Ti$_3$IrNi$_3$Si$_5$ (R3m) (fixed V$_3$IrNi$_3$Si$_5$ cell) was studied in PBEsol, where its mean nearest-neighbour (NN) spacing equals 2.326 Å and its mean bond length between the Ti site and its 10 nearest neighbours equals 2.623 Å.

The (001) facet of Ag$_2$ZnF$_5$ (Cmcm) (5.3 Å thick film) was studied in r2SCAN, where its mean nearest-neighbour (NN) spacing equals 2.056 Å, its slab thickness d between the centres of the outermost atoms equals 2.959 Å and its minimum atomic pair distance r$_{min}$ equals 1.921 Å.